DFT results

AgCoF₄ (Cmmm) by PBEsol (remark: not the ground state; doubtful: the moment doesn't fit the electron count, so bands are partly filled on this k-mesh) => largest local magnetic moment (spin contribution) 2.880 μB